Calculated properties

Crystal  Symmetry  Functional  Remark  Result
Al<sub>2</sub>PAs  P-4m2  DFT (PBE)  -  unit-cell volume 88.61 Å³; number of formula units Z 1
NiScSi<sub>3</sub>  Cmmm  DFT (r2SCAN)  -  cell volume 301.4 Å³; number of formula units Z 4
AlB2-type CaSi2  P6/mmm  DFT (r2SCAN)  -  cell volume V 61.48 Å³; number of formula units Z 1; volume per atom 20.49 Å³
AlGa<sub>4</sub>ScN<sub>6</sub>  P3m1  PET-OMAD-S (machine-learned potential)  -  volume of the conventional unit cell 140.2 Å³; number of atoms in the cell 12
CdTl<sub>4</sub>I<sub>6</sub>  P4/mnc  B3LYP  it relaxed far from the starting structure  unit-cell volume 1014 Å³; number of atoms in the cell 22
Sc<sub>2</sub>AgKO<sub>4</sub>  P-3m1  r2SCAN+rVV10  -  conventional cell volume (8 atoms) 108.5 Å³; volume per atom 13.56 Å³
B<sub>4</sub>PN<sub>3</sub>  P-43m  DFT (PBE)  -  unit cell volume 59.14 Å³; number of atoms in the cell 8
Ge<sub>2</sub>B<sub>2</sub>O<sub>5</sub>  P1  DFT (r2SCAN)  -  unit cell volume (Z = 3) 329.9 Å³; volume per atom 12.22 Å³
Al3GaN4  Pm-3m  PET-OMat-S (machine-learned potential)  -  cell volume V 70.06 Å³; number of formula units Z 1; volume per atom 8.758 Å³
Ga<sub>2</sub>ZnS<sub>2</sub>TeSe  P1  hybrid DFT (HSE06)  -  unit-cell volume 170.9 Å³; number of formula units Z 1
Mn<sub>2</sub>Cu<sub>3</sub>Na<sub>8</sub>O<sub>10</sub>  Cm  PBE+U  -  volume of the conventional unit cell 641.7 Å³; number of formula units Z 2
Re<sub>3</sub>TaS<sub>5</sub>Te<sub>3</sub>  P3m1  r2SCAN+D3(BJ)  -  volume of the conventional unit cell (12 atoms) 243.1 Å³
ordered Ge<sub>0.375</sub>Si<sub>0.625</sub>  P3m1  DFT (r2SCAN)  -  unit cell volume (8 atoms) 167.8 Å³; volume per atom 20.98 Å³
NbSe5  C2/m  rev-vdW-DF2  -  unit-cell volume (Z = 4) 562.8 Å³
FeSb<sub>4</sub>  C2/m  DFT (r2SCAN)  -  unit cell volume 266.8 Å³; number of atoms in the cell 10; volume per atom 26.68 Å³
ZnMgSiO<sub>4</sub>  Imma  PBE+D3  -  unit cell volume (Z = 4) 273.3 Å³
RhRuZr<sub>6</sub>  I4/mmm  PET-MAD-S 1.6 (machine-learned potential)  -  unit cell volume (16 atoms) 326.0 Å³
rutile NbO2  P42/mnm  mBEEF  -  conventional cell volume (6 atoms) 70.06 Å³; volume per atom 11.68 Å³
NaGeP  P6<sub>3</sub>mc  AM05  -  volume of the unit cell 129.4 Å³; number of atoms in the cell 6
NiMgK<sub>2</sub>F<sub>6</sub>  P4/mmm  PBE+U  -  volume of the unit cell 133.3 Å³; number of atoms in the cell 10
purple plague (AuAl2)  Fm-3m  MACE-MPA-0 (machine-learned potential)  -  conventional cell volume (12 atoms) 222.6 Å³
Ta<sub>4</sub>Hf<sub>2</sub>CaNaO<sub>12</sub>  Pmmm  r2SCANh  -  cell volume 488.0 Å³; number of atoms in the cell 40; volume per atom 12.20 Å³
Mn5PdGa3  P-1  DFT (r2SCAN)  -  unit cell volume (Z = 2) 260.5 Å³; volume per atom 14.47 Å³
SnPt<sub>2</sub>Ac<sub>2</sub>  P4/mbm  DFT (PBE)  -  volume of the unit cell 272.1 Å³; number of formula units Z 2; volume per atom 27.21 Å³